DFT (r2SCAN) gives Fe2TaY (space group No. 123) a states at the Fermi level per eV per atom of its element (Y 4d) of 0.64, a states at the Fermi level per eV per atom of its element (Ta 5d) of 0.45 and a states at the Fermi level per eV per atom of its element (Fe 3d) of 0.93.
DFT (r2SCAN) predicts that NiPt2 (space group C2/m) has a states at the Fermi level per eV per atom of its element (Ni 3d) of 0.62 and a states at the Fermi level per eV per atom of its element (Pt 5d) of 0.70.
DFT (r2SCAN) gives ordered W0.5Mo0.5 (space group No. 65) a states at the Fermi level per eV per atom of its element (W 5d) of 0.35 and a states at the Fermi level per eV per atom of its element (Mo 4d) of 0.44.
DFT (r2SCAN) predicts that AsTi2 (space group No. 62) has a states at the Fermi level per eV per atom of its element (Ti 3d) of 1.07, a states at the Fermi level per eV per atom of its element (As 4s) of 0.008 and a states at the Fermi level per eV per atom of its element (As 4p) of 0.065.
r2SCAN+rVV10 predicts that La2PdPtSb2 (space group No. 156) has a states at the Fermi level per eV per atom of its element (La 5d) of 0.32, a states at the Fermi level per eV per atom of its element (La 4f) of 0.023, a states at the Fermi level per eV per atom of its element (Pd 4d) of 0.048, a states at the Fermi level per eV per atom of its element (Pt 5d) of 0.027, a states at the Fermi level per eV per atom of its element (Sb 5s) of 0.003 and a states at the Fermi level per eV per atom of its element (Sb 5p) of 0.054.
DFT (r2SCAN) gives Al3NbTi2 (space group No. 65) a states at the Fermi level per eV per atom of its element (Ti 3d) of 1.08, a states at the Fermi level per eV per atom of its element (Nb 4d) of 0.66 and a states at the Fermi level per eV per atom of its element (Al 3p) of 0.17.
r2SCAN+rVV10 predicts that GeTe2 (space group Ibam) has a states at the Fermi level per eV per atom of its element (Ge 4s) of 0.018, a states at the Fermi level per eV per atom of its element (Ge 4p) of 0.006, a states at the Fermi level per eV per atom of its element (Te 5s) of 0.001 and a states at the Fermi level per eV per atom of its element (Te 5p) of 0.18.
DFT (r2SCAN) predicts that Mg2Pd3Al9 (space group C2/c) has a states at the Fermi level per eV per atom of its element (Pd 4d) of 0.090 and a states at the Fermi level per eV per atom of its element (Al 3p) of 0.19.